Calculated properties

| crystal | symmetry | theory | result |
|---|---|---|---|
| Y$_3$Pd$_2$Ag | Cmmm | r²SCAN | electric field gradient V$_{zz}$ at Pd -1.44 ×10²¹ V/m²; EFG asymmetry parameter η at the Pd site 0.06; magnitude of the Pd quadrupole coupling constant 22.9 MHz; highest Pd NQR frequency 6.87 MHz; electric field gradient V$_{zz}$ at Ag -1.57 ×10²¹ V/m²; EFG asymmetry parameter η at the Ag site 0.82 |
| KPaP2 | R-3m | r²SCAN+rVV10 | electric field gradient V$_{zz}$ at K -2.02 ×10²¹ V/m²; EFG asymmetry parameter η at the K site 0.00; magnitude of the K quadrupole coupling constant 2.94 MHz; highest K NQR frequency 1.47 MHz; electric field gradient V$_{zz}$ at Pa 28.2 ×10²¹ V/m²; EFG asymmetry parameter η at the Pa site 0.00 |
| Sr$_2$ZrGeO$_6$ | Fm$\bar{3}$m | r²SCAN | electric field gradient V$_{zz}$ at Sr 0.00 ×10²¹ V/m²; electric field gradient V$_{zz}$ at Zr 0.00 ×10²¹ V/m²; electric field gradient V$_{zz}$ at Ge 0.00 ×10²¹ V/m²; electric field gradient V$_{zz}$ at O 5.26 ×10²¹ V/m²; EFG asymmetry parameter η at the O site 0.00; magnitude of the O quadrupole coupling constant 3.26 MHz |
| K$_2$CeU$_2$S$_6$ | C2/m | r²SCAN+rVV10 | electric field gradient V$_{zz}$ at K -1.30 ×10²¹ V/m²; EFG asymmetry parameter η at the K site 0.12; magnitude of the K quadrupole coupling constant 1.90 MHz; highest K NQR frequency 0.951 MHz |
| BaYbCdSb2 | Cmc21 | r²SCAN+rVV10 | electric field gradient V$_{zz}$ at Ba -2.54 ×10²¹ V/m²; EFG asymmetry parameter η at the Ba site 0.80; magnitude of the Ba quadrupole coupling constant 14.5 MHz; highest Ba NQR frequency 7.98 MHz; electric field gradient V$_{zz}$ at Cd 5.47 ×10²¹ V/m²; EFG asymmetry parameter η at the Cd site 0.65 |
| Li$_2$PuAt$_6$ | P$\bar{3}$1m | r²SCAN+rVV10 | electric field gradient V$_{zz}$ at Li 0.00 ×10²¹ V/m²; electric field gradient V$_{zz}$ at At 31.7 ×10²¹ V/m²; EFG asymmetry parameter η at the At site 0.16 |
| Sr6RhBi2 | P-62m | r²SCAN+rVV10 | electric field gradient V$_{zz}$ at Bi -0.86 ×10²¹ V/m²; EFG asymmetry parameter η at the Bi site 0.00; magnitude of the Bi quadrupole coupling constant 8.81 MHz; highest Bi NQR frequency 1.47 MHz |
| Zr$_3$PdPt$_2$In$_2$Ga | Amm2 | r²SCAN | electric field gradient V$_{zz}$ at Pd 5.91 ×10²¹ V/m²; EFG asymmetry parameter η at the Pd site 0.05; magnitude of the Pd quadrupole coupling constant 94.3 MHz; highest Pd NQR frequency 28.3 MHz; EFG asymmetry parameter η at the In site 1 |